{"formula": "Mn2Pd8Ga intermetallic", "sg": "Immm", "xc": "r2SCAN", "Bader volume averaged over Mn sites [Å³]": 10.6, "Bader volume averaged over Pd sites [Å³]": 16.8, "Bader volume averaged over Ga sites [Å³]": 11.8}
{"formula": "lithium chromium vanadium selenide Li2CrVSe4", "sg": "P2/m", "xc": "r2SCAN", "μ_0M_s [T]": 0.39, "Fermi-level spin polarization [%]": 100}
{"formula": "Na4OI2", "sg": "I4/mmm", "case": "(210) surface plane, Na4OI2 termination above Na4OI2, from the bulk band edges", "xc": "HSE06", "surface electron affinity χ [eV]": 1.40}
{"formula": "NiNb2O6", "sg": "Pbcn", "xc": "HSE06+D3", "remark": "D3 may have made this false", "net spin moment [Bohr magnetons per atom]": 0.22}
{"formula": "barium yttrium chromium fluoride Ba2YCr2F11", "sg": "P32", "xc": "r2SCAN+U", "energy separation to the next valence band of the same spin [eV]": 0.00}
{"formula": "2H-molybdenum diselenide", "case": "Re_Mo center", "xc": "r2SCAN+rVV10 with HSE06 band edges", "remark": "The perfect crystal gains by a distortion that a defect or a carrier set off in another calculation, so it is probably unstable at 0 K, and these numbers are for the undistorted form", "emission FWHM at 300 K for hole capture in charge state 0 [eV]": 0.23}
{"formula": "sodium strontium niobium oxide NaSr3NbO6", "sg": "R-3c", "case": "hole carriers", "xc": "r2SCAN+SOC", "maximum power factor divided by relaxation time at 300 K [×10¹⁰ W/(m K² s)]": 14, "maximum power factor divided by relaxation time at 600 K [×10¹⁰ W/(m K² s)]": 18, "maximum power factor divided by relaxation time at 900 K [×10¹⁰ W/(m K² s)]": 19}
{"formula": "PbGaSbO6", "sg": "P-31c", "xc": "r2SCAN", "conduction-band density-of-states effective mass [mₑ]": 0.14, "effective density of states in the conduction band at 300 K [per cm³]": 1.3e+18, "splitting between the lowest and second-lowest conduction bands [eV]": 2.61, "effective mass of holes [mₑ]": 5.7, "valence-band density-of-states effective mass [mₑ]": 19, "effective valence band density of states (300 K) [per cm³]": 2.1e+21}
{"formula": "thallium(I) selenate", "sg": "Pnma", "xc": "r2SCAN", "hole Fröhlich coupling constant": 7.80, "average ħω_LO [meV]": 23}
{"formula": "orthorhombic NiGe(001) on a cubic CaO(100) substrate", "xc": "r2SCAN+rVV10", "remark": "this method failed a lab check: work of separation", "work of separation W_sep [J m-2]": 1.05}
{"formula": "ScBiAs2O8", "sg": "Pnc2", "xc": "HISS", "orientationally averaged effective hole mass (harmonic average) [mₑ]": 0.847, "mixing energy relative to BiAsO4 and ScAsO4 in the Pbcn structure [meV/atom]": 27.70}
{"formula": "calcium titanium oxide Ca2TiO4", "sg": "I4/mmm", "xc": "r2SCAN", "slope of E_g versus pressure [meV/GPa]": 10.2, "calculated band-gap deformation potential dE_g/d ln V [eV]": -1.57, "calculated a_V (lowest direct gap) [eV]": -1.31, "bulk modulus (K) [GPa]": 155}